Q: What does r²SCAN+rVV10 give for Mo3Zn2N in P4132?
A: The G is 116 GPa and the Young modulus is 301 GPa.

Task: estimate the r²SCAN with HSE06 band edges result for Si on Al's site in GaAl2N3 in Cc (site 4a at 0.5 0.08 0.5, in the growth that favours it most).
Answer: E_form (EF at midgap) -0.47 eV

Task: estimate the r²SCAN+rVV10 result for C14H14Cl2N4O4 in P21/c, monoclinic.
Answer: average Bader volume per C atom 9.0 Å^3, average Bader volume per H atom 4.8 Å^3, average Bader volume per O atom 16.1 Å^3, average Bader volume per N atom 15.3 Å^3 and average Bader volume per Cl atom 30.0 Å^3

Task: estimate the HSE06 result for ZnYPd2 in P4/mmm, tetragonal.
Answer: DOS near EF (about ±0.2 eV) 0.240 states/eV per atom, average vF 8.754 10⁵ m/s, modulus of rigidity (Hill average) 36.72 GPa, Hill Young's modulus EH 98.84 GPa, c11 137.4 GPa and c12 91.83 GPa

Task: estimate the r2SCAN result for A15 Ti3Ir.
Answer: enthalpy of formation -0.6 eV atom⁻¹

Task: estimate the HSE12s result for orthorhombic antiperovskite Sr3SiO (001) (3.5 Å thick layer).
Answer: surface IP 2.5 eV

Q: What does r²SCAN+rVV10 give for NiPdSe4 in P2/m, monoclinic?
A: The unscreened Drude plasma frequency ħω_p is 4.27 eV, the minimum unscreened ħω_p over polarizations is 4.05 eV, the lowest plasmon energy is 21.00 eV, the −ε1/ε2 at 633 nm is 0.28, the opaque-surface solar absorptance α_sol is 35 % and the daylight transmittance of a 10 nm film is 19 %.

Q: What does r²SCAN and r²SCAN+rVV10 give for Mg3Al2Se6 in R3, rhombohedral?
A: The high-frequency dielectric constant is 4.65, the ionic dielectric constant is 2.60, the RI is 2.16, the linear birefringence is 0.015, the below-gap reflectance is 0.134 and the αe is 37.5 Å³ per formula unit.

Q: What does r²SCAN+rVV10 give for Cs2Rb2ZnBi2 in R-3m?
A: The modulus of the rubidium nuclear quadrupole coupling e²Qq/h is 15.4 MHz, the highest NQR transition frequency for Rb is 7.71 MHz, the electric field gradient Vzz at Zn is -13.4 ×10²¹ V/m², the Zn quadrupolar asymmetry parameter ηQ is 0.00, the modulus of the zinc nuclear quadrupole coupling e²Qq/h is 39.4 MHz and the highest NQR transition frequency for Zn is 11.8 MHz.

Q: What does HSE06+SOC give for holes in CuGaCOCl4 in P-1, triclinic (remark: The holes are so heavy that they may hop rather than move in bands, which the calculation assumes)?
A: The Seebeck coefficient at 300 K and a carrier concentration of 1e+18 cm⁻³ is 755 uV/K, the Seebeck coefficient at 300 K and a carrier concentration of 1e+19 cm⁻³ is 557 uV/K, the Seebeck coefficient at 300 K and a carrier concentration of 1e+20 cm⁻³ is 358 uV/K and the Seebeck coefficient at 300 K and a carrier concentration of 1e+21 cm⁻³ is 156 uV/K.

Task: estimate the HSE06+D3(BJ) result for NbS2Br2 in P-1, triclinic.
Answer: enthalpy of formation -1.1 eV atom⁻¹

Task: estimate the PBEsol result for GaAl2BAs4 in R3m, rhombohedral.
Answer: lowest Γ-point phonon frequency excluding acoustic modes (imaginary reported as negative) 53.47 cm^-1